formula  space group  system  functional  result
KV4O10  Cmcm  -  DFT-r2SCAN  Curie–Weiss θ 118 K
CaF2 (calcium fluoride)  Fm-3m  point defect Ca_{i}  r2SCAN with HSE06 band edges  zero-phonon line (ZPL) for hole capture at q = +1 8.08 eV; lattice reorganization energy λ (h⁺ capture, initial q = +1) 1.01 eV; average vibrational quantum for hole capture by a center of charge +1 53 meV; HR factor S, lower limit (h⁺ capture, charge state +1) 19.2; classical barrier height Eb for nonradiative h⁺ capture at q = +1 12.36 eV; photoluminescence peak energy for radiative recombination of a valence-band hole with the defect in charge state +1 7.07 eV
Ru2AlSn  Fm-3m  (100) slab, a half-occupied layer of AlSn termination above 2 Ru  DFT-r2SCAN  perpendicular relaxation of the outermost aluminum atoms away from the slab's central plane -0.38 Å; perpendicular relaxation of the outermost tin atoms away from the slab's central plane -0.09 Å
Y3MgRh4  R-3m  -  DFT-r2SCAN  plasma energy ħω_p 5.0 eV; r.m.s. band velocity at the Fermi level 0.73 ×10⁶ m/s; ω_log 13 meV; Allen–Dynes root-mean-square phonon frequency ω2 17 meV; λ⟨ω²⟩ 38 meV²; phonon energy at 50% of the integrated e-ph coupling strength λ 14 meV
Fd-3m C(111) on R-3 CrGeTe3(0001)  -  -  r2SCAN+rVV10  d_min (film–substrate) 2.11 Å
NaLaScSbO6  Pc  -  DFT-r2SCAN  distance between the nearest antimony and oxygen atoms 1.97 Å; distance between the nearest scandium and oxygen atoms 2.07 Å; distance between the nearest lanthanum and oxygen atoms 2.41 Å; distance between the nearest sodium and oxygen atoms 2.42 Å
Ba6Sr4V6O25  P1  -  DFT-r2SCAN  density 4.47 g cm⁻³; E_compound − E_competing phases 25 meV/atom; cohesive energy Ec 6.00 eV per atom
β-tantalum oxynitride  P2_1/c  CB electrons  HSE06 + SOC  absolute Seebeck coefficient S(T = 300 K) at doping level N = 1e+18 cm⁻³ -477 μV/K; absolute Seebeck coefficient S(T = 300 K) at doping level N = 1e+19 cm⁻³ -283 μV/K; absolute Seebeck coefficient S(T = 300 K) at doping level N = 1e+20 cm⁻³ -116 μV/K; absolute Seebeck coefficient S(T = 300 K) at doping level N = 1e+21 cm⁻³ -53 μV/K
Pb2CuO2IBr  Cm  -  r2SCAN+rVV10  enthalpy of formation -0.97 eV per atom
In2TeS2  I4_1md  Te 3d5/2 photoelectron line  DFT-HSE06  EB measured from E_VBM 568.47 eV
WAlGe  I4mm  -  DFT-r2SCAN  electric field gradient (EFG) Vzz at germanium nuclei 2.21 ×10²¹ V/m²; (Vxx − Vyy)/Vzz at the Ge site 0.00; Ge quadrupolar coupling constant CQ (absolute value) 10.5 MHz; position of the highest-frequency peak in the germanium NQR spectrum 1.75 MHz
Ta2AsP  Cm  -  DFT-r2SCAN  density 11.74 g cm⁻³; average nearest-neighbor distance 2.545 Å; unit cell dimension a 12.04 Å; unit-cell edge length b 3.376 Å; c 6.777 Å; β (conventional cell) 106.2 deg